| compound | symmetry | system | method | remark | result |
|---|---|---|---|---|---|
| B2 CoGa | Pm-3m | no spin | r²SCAN | - | calculated band gap 0.00 eV |
| (0001)-oriented SnSbSe2S2 surface | P-3m1 | - | r²SCAN+rVV10 | - | work function 5.99 eV |
| Ag3Zn2Ga | Cmcm | - | r²SCAN | - | permittivity at 633 nm (ε1) -24; permittivity at 633 nm (ε2) 21 |
| Sn(100) deposited on Zr5Al3C(10-10) | - | - | r²SCAN+rVV10 | - | work of separation 2.13 J/m²; shortest distance across 2.66 Å; contact potential -0.465 eV |
| Cu2InAl3 | P-4m2 | - | r²SCAN | - | wavelength (dip in reflectance) 630 nm; reflectance (dip in reflectance) 36 % |
| Sc3Co2Pt | P4/mmm | - | r²SCAN | - | reflectance (450 nm) 48 %; reflectance (550 nm) 45 %; reflectance (633 nm) 44 %; reflectance (650 nm) 44 % |
| CaPbF6 | Fm-3m | - | r²SCAN | - | energy above hull 8 meV/atom; cohesive energy 4.17 eV/atom; density 3.74 g/cm³; formation energy with spin-orbit coupling -2.863 eV/atom |
| Pt9CuZn2 | P4/mmm | substitutional Mg impurity at the Zn site, 1 in 8 | r²SCAN | - | substitution energy -1.06 eV |
| ZnIn3AsTe4 | P1 | electrons | HSE06 with spin–orbit coupling | - | highest power factor over relaxation time (300 K) 5.5 ×10¹⁰ W/(m K² s); highest power factor over relaxation time (600 K) 20 ×10¹⁰ W/(m K² s); highest power factor over relaxation time (900 K) 36 ×10¹⁰ W/(m K² s) |
| Ba3La3LuO9 | R3 | - | r²SCAN | - | formation energy -3.37 eV per atom |
| MoCr4 | I4/m | - | r²SCAN | - | states at the Fermi level per eV per atom of its element (Mo 4d) 0.18; states at the Fermi level per eV per atom of its element (Cr 3d) 0.17 |
| Ru(0001) on TaC(110) (rock salt structure) | - | - | r²SCAN+rVV10 | - | work of separation 5.15 J/m²; work of adhesion (at most twice the metal's surface energy) 5.15 J/m²; contact angle 53.9 degrees; spacing 2.04 Å |
| LaPtGa3 | I-4m2 | - | r²SCAN | - | mean Bader basin volume (La) 22.1 Å³; mean Bader basin volume (Pt) 24.5 Å³; mean Bader basin volume (Ga) 17.2 Å³ |
| (201)-oriented Th3UC4 surface | Cmmm | - | r²SCAN | - | adsorption energy of whole NH3 in r2SCAN -0.60 eV |
| BiCuHfS4 | Imma | - | r²SCAN | - | shear modulus 33.4 GPa; Young's modulus 86.4 GPa; Poisson ratio 0.29; density 6.21 g/cm³; hydrostatic bulk modulus 69.2 GPa; universal anisotropy index 0.24 |
| CaMgPtO4 | Pnma | - | r²SCAN | - | volume 11.2 Å³ per atom |
| β-Si3N4 | P63/m | C on Si's site next to Ti on Si's site | PBE0 | - | binding energy (positive if they attract) (C_Si(+1) + Ti_Si(0) → C_Si–Ti_Si(+1)) 0.64 eV; binding energy (positive if they attract) (C_Si(0) + Ti_Si(0) → C_Si–Ti_Si(0)) 0.31 eV; binding energy (positive if they attract) (C_Si(0) + Ti_Si(-1) → C_Si–Ti_Si(-1)) 0.56 eV; binding energy (positive if they attract) (C_Si(-1) + Ti_Si(-1) → C_Si–Ti_Si(-2)) 0.69 eV; binding energy (positive if they attract) (C_Si(-2) + Ti_Si(-1) → C_Si–Ti_Si(-3)) -0.01 eV |
| Hf3Sn | P63/mmc | - | SevenNet-l3i5 (machine-learned potential) | - | volume 21.7 Å³ per atom |
| Tl3AsS3 | R3m | - | HSE06 | - | electronic permittivity 8.53; refractive index 2.92; birefringence 0.195; reflectance below the gap 0.240; electronic polarisability 31.6 Å³ per formula unit |
| Zn-Ge-Ga-O glass (cation ratio Zn:Ge:Ga = 48:30:22) | - | - | r²SCAN+rVV10 | a learned potential made the glass | density 5.03 g/cm³ |
| La6RuPt2 | P21/c | - | r²SCAN | - | resistivity times mean free path along worst axis 33.6 ×10⁻¹⁶ Ω m² |
| CuInTe2 | Pmn21 | - | r²SCAN+rVV10 | - | permittivity at 633 nm (ε1) 6.5; permittivity at 633 nm (ε2) 8.3 |
| monoclinic ZrO2 | P21/c | Sc on Zr's site next to Si on Zr's site | HSE06 | - | transition level above valence band (0/-1) 0.87 eV; transition level below conduction band (0/-1) 4.33 eV |
| Ba3Zn2Pb2Si2 | Cm | - | BEEF-vdW | - | volume 31.6 Å³ per atom |
| Ca6AuSb2 | P-62m | - | r²SCAN+rVV10 | - | colour CIELAB (L*) 64; colour CIELAB (a*) 8; colour CIELAB (b*) 11; colour CIELAB (C*) 13 |
| Ho2Te5O13 | P-1 | - | r²SCAN+rVV10 | - | density 6.56 g/cm³; energy above competing phases 6 meV/atom |
| V6O13 | C2/m | - | BEEF-vdW | - | spin moment of V 0.80 μB; spin moment of O 0.14 μB |
| NiIn2Te4 | R-3m | - | r²SCAN+rVV10, by a search for non-collinear orders | - | net moment with spins free to turn 0.00 μB per formula unit |
| CuMn(PO4)2 | P21/m | - | r²SCAN+U | - | magnetisation 0.32 T; spin polarisation at Fermi level 96 % |
| Ba3CaLa2Cu6O14 | Cmm2 | - | r²SCAN | - | largest spin moment within a sphere 0.39 μB; mean spin splitting in the top 1 eV of filled states 0.011 eV; mean spin splitting in the bottom 1 eV of empty states 0.020 eV; largest spin polarisation of a current 6 %; best other order less best altermagnet 1.0 meV per magnetic atom |
| PuBr3 | - | 2D form | LDA | doubtful | density of states within about 0.2 eV of the Fermi level 2.605 states/eV per atom; spin polarisation near the Fermi level 100 % |
| V2B3(010) deposited on MgF2(100) | - | - | r²SCAN+rVV10 | - | shortest distance across 2.04 Å; interface dipole -0.05 eV |